PdCoO2(01-15)/ThS2(001) stack by r2SCAN+rVV10 (remark: this method failed a lab check: work of separation) → work of separation 2.02 J/m²
ordered AgGa0.5Al0.5O2 (space group I-4, #82) by DFT (r2SCAN) → energy of formation -1.7 eV/atom
MgCdTe2 (space group Fdd2) by DFT (PBEsol) → hole mass (harmonic mean over directions) 0.285 m_e
pyrite-type RuS2 (space group Pa-3) by BEEF-vdW → computed least direct gap 0.98 eV; vs experiment: smallest direct gap = 1.85 eV
Cr4CuInS8 (space group F-43m, #216), phosphorus-for-sulfur substitution (PS) (next to 3 Cr and 1 In), sublattice concentration 1/16 by hybrid DFT (HSE06) (remark: doubtful: it includes the strain energy of another functional's geometry) → substitution energy 2.2 eV
GaLa4OSb (space group Cmcm, #63) by r2SCAN+rVV10 → field gradient Vzz (Ga) -1.89 ×10²¹ V/m², field gradient's asymmetry (Ga) 0.67, quadrupole coupling size (Ga) 7.83 MHz, highest NQR line (Ga) 4.20 MHz, field gradient Vzz (Sb) 5.76 ×10²¹ V/m², field gradient's asymmetry (Sb) 0.13
Ru2Si2U (space group I4/mmm, #139) by DFT (r2SCAN) → magnetisation 0.33 T, spin polarisation at Fermi level 3 %
CaMgSnF6 (space group P312) by DFT (r2SCAN) → refractive indices for light polarised (across c) 1.582, refractive indices for light polarised (along c) 1.575
Lu2Ge2O7 (space group P-1), Zr on Lu's site, site 2i at 0.24 0.84 0.84, in the growth that favours it most by r2SCAN with HSE06 band edges (remark: further charges may be stable) → formation energy with Fermi level in mid gap -0.06 eV
AgAs2 (space group P21/c, #14) by r2SCAN+SOC (remark: The undoped crystal's own electrons and holes change the coefficient by 10 μV/K or more up to 10¹⁸ per cm³ at 600 K and up to 10¹⁹ at 900 K, and the second set's often at heavier doping and lower temperature too. Those values, of which some even have their sign reversed, hang on the gap, and on giving electrons and holes the same relaxation time. r2SCAN usually makes a gap too narrow. HSE06 gives these bands a gap of 0.95 eV) → undoped conductivity over relaxation time (best conducting, 300 K) 5.3e-05 ×10¹⁸ per Ω m s, undoped conductivity over relaxation time (best conducting, 600 K) 0.045 ×10¹⁸ per Ω m s, undoped conductivity over relaxation time (best conducting, 900 K) 0.64 ×10¹⁸ per Ω m s, undoped conductivity over relaxation time (second, 300 K) 3.6e-05 ×10¹⁸ per Ω m s, undoped conductivity over relaxation time (second, 600 K) 0.029 ×10¹⁸ per Ω m s, undoped conductivity over relaxation time (second, 900 K) 0.38 ×10¹⁸ per Ω m s
NdBr3 (space group Cmcm), electrons by r2SCAN+SOC → Seebeck coefficient at 900 K (doping 1e+18 per cm³) -649 μV/K, Seebeck coefficient at 900 K (doping 1e+19 per cm³) -451 μV/K, Seebeck coefficient at 900 K (doping 1e+20 per cm³) -257 μV/K, Seebeck coefficient at 900 K (doping 1e+21 per cm³) -97 μV/K
CsAsCl4 (space group P21) by r2SCAN+rVV10 → computed band gap 3.0 eV